Computed values

tetragonal Pt6NbTi (P4/mmm, No. 123)
functional: r2SCAN
maximum spin moment within an atomic sphere: 0.36 μ_B

orthorhombic OsO2BrCl (Fmm2, No. 42)
functional: r²SCAN+D3(BJ)
average volume per atom: 20 A^3/atom

rhombohedral Al6Ga12W (R-3, No. 148)
functional: r2SCAN
NN Ga–Al separation: 2.58 angstrom
minimum Ga–Ga interatomic distance: 2.59 angstrom
NN W–Al separation: 2.75 angstrom

monoclinic SrB2S4 (P21/c, No. 14)
functional: r²SCAN shifted to the HSE06 gap
direct absorption edge (α = 1 μm⁻¹): 4.06 eV
calculated E_onset − Eg: 0.24 eV
direct absorption edge (α = 10 μm⁻¹): 4.67 eV
α at 589 nm (direct transitions only): 0.00 per μm
theoretical maximum power conversion efficiency of a 0.5 μm thick solar cell from direct absorption: 0.1 %

orthorhombic In2Te3 (Imm2, No. 44), at a temperature of 600 K
functional: r²SCAN+rVV10
a-axis lattice thermal conductivity of a single 100 nm grain: 1.0 W m⁻¹ K⁻¹
phonon thermal conductivity in the b direction inside one 100 nm grain: 0.53 W m⁻¹ K⁻¹
lattice thermal conductivity κL of an individual 100 nm crystallite along the c axis: 0.45 W m⁻¹ K⁻¹

rhombohedral Al3Pt2Co3 (R-3m, No. 166)
functional: r²SCAN+rVV10
net magnetic moment μ: 0.7 μ_B/atom

monoclinic AgSbTeS (C2/m, No. 12)
functional: vdW-DF3-opt2
energy above the convex hull of competing phases: 67 meV atom⁻¹

1L HfS2/Mg(0001)
functional: r²SCAN+rVV10
unrelaxed work of separation W_sep: 0.622 J m-2
interlayer spacing at the contact: 2.47 angstrom
WF of the contact: 3.90 eV
vacuum level shift on adding the 2D layer: 1.14 eV